Calculated properties

- VMn2PO7 [Cm]: PBE+U volume of the conventional unit cell 277.8 Å³, number of formula units Z 2, volume per atom 12.63 Å³
- Al20Ga6NiNa2O41 [C2/m]: DFT-r2SCAN volume of the conventional unit cell (Z = 2) 1378 Å³, volume per atom 9.840 Å³
- TaScMg [I4mm]: PET-MAD-S 1.6 (machine-learned potential) volume of the conventional unit cell (6 atoms) 125.0 Å³
- Pd: DFT (LDA) cell volume V (4 atoms) 56.76 Å³
- W2CoAl5 [P4/mmm]: EAM (force field) cell volume V (Z = 1) 128.5 Å³
- K2Na4Fe2O5 [P42/mnm]: r2SCAN+U cell volume (Z = 2) 419.6 Å³
- ZnAl5Y4 [Amm2]: DFT-r2SCAN unit cell volume 446.3 Å³, number of formula units Z 2
- GaInCu2S4 [I-4]: DFT-PBEsol cell volume V 314.8 Å³, number of atoms in the cell 16
- CuPdSrBa [R3m]: r2SCAN+rVV10 cell volume V (hexagonal axes, Z = 3) 405.2 Å³
- IrTiGe [P-6m2]: vdW-DF-cx conventional cell volume 44.96 Å³, number of atoms in the cell 3
- PtZn2O4 [Cmmm]: rMS-RPBEl unit-cell volume 165.7 Å³, number of atoms in the cell 14
- TlY2CsS4 [P-6m2]: DFT-HSE06 unit-cell volume (Z = 1) 220.8 Å³, volume per atom 27.60 Å³
- Si7Ge [Cm]: MACE-MPA-0 (machine-learned potential) unit-cell volume 334.4 Å³, number of formula units Z 2, volume per atom 20.90 Å³
- Sr3Fe2SnS9 [P-3m1]: DFT-PBEsol unit cell volume 310.8 Å³, number of atoms in the cell 15
- Pd3Ge4 [R-3m]: DFT-r2SCAN cell volume V (hexagonal axes, Z = 3) 365.4 Å³
- BiAgCs2Cl6 double perovskite [Fm-3m]: DFT-r2SCAN unit cell volume (Z = 4) 1262 Å³
- TlOH [R-3m]: rev-vdW-DF2 cell volume (hexagonal axes) 303.8 Å³, number of atoms in the cell 18
- Nb2C [Pbcn]: DFT-r2SCAN volume of the unit cell 168.5 Å³, number of formula units Z 4
- Ni2Y2Ge [Immm]: DFT-r2SCAN volume of the conventional unit cell (10 atoms) 181.4 Å³
- In2PtPdRh2Sb2 [Pm]: r2SCAN+rVV10 volume of the unit cell 149.9 Å³, number of formula units Z 1
- Nb3Ag4Sr2O10 [P-42m]: r2SCAN+rVV10 volume of the conventional unit cell (Z = 1) 277.0 Å³
- Rh4Sc4Y5 [I4/m]: DFT-PBEsol cell volume (26 atoms) 571.5 Å³, volume per atom 21.98 Å³
- rhombohedral InSe: r2SCAN+D4 unit cell volume (hexagonal axes) 358.1 Å³, number of formula units Z 6, volume per atom 29.84 Å³
- Sc5AlGaN7 [R3m]: DFT-PBEsol volume of the conventional unit cell (hexagonal axes) 442.6 Å³, number of atoms in the cell 42
- ZrLu4O4Se4 [C2/m]: DFT-PBE volume of the unit cell (26 atoms) 487.7 Å³
- Nb6RuIr [Pm-3]: DFT-PBEsol cell volume V (8 atoms) 133.0 Å³
- SrSnS3 [Pnma]: MACE-MPA-0 (machine-learned potential) cell volume 486.7 Å³, number of formula units Z 4
- AlSb [F-43m]: r2SCAN+rVV10 volume of the unit cell 233.6 Å³, number of formula units Z 4
- MgTl2Te2 [P-3m1]: r2SCAN+rVV10 volume of the conventional unit cell (Z = 1) 159.2 Å³, volume per atom 31.84 Å³
- Nb2N [P42/mnm]: r2SCAN+SOC cell volume 82.11 Å³, number of atoms in the cell 6, volume per atom 13.69 Å³
- C12H7N3OS [Cc]: r2SCAN+rVV10 unit cell volume (96 atoms) 1052 Å³
- Sc2Ge2Te5 [P-3m1]: r2SCAN+rVV10 cell volume (9 atoms) 257.4 Å³